DFT (r2SCAN) run on amorphous Co76B13Zr11 (remark: a learned potential made the glass) finished: density = 8.24 g/cm³
r2SCAN+rVV10 run on H3O3Tl (space group R-3) finished: density = 6.21 g/cm³, energy above competing phases = -3 meV/atom, cohesive energy = 3.55 eV/atom
hybrid DFT (HSE06) run on AlCdSSb (space group R3m), Pm substitutional on Cd (PmCd) (remark: 4f levels left out) finished: transition level above valence band (+1/0) = 1.02 eV, transition level below conduction band (+1/0) = 0.02 eV
DFT (r2SCAN) run on YZn11 (space group I41/amd) finished: mean interband ε2 from 800 to 2500 nm = 47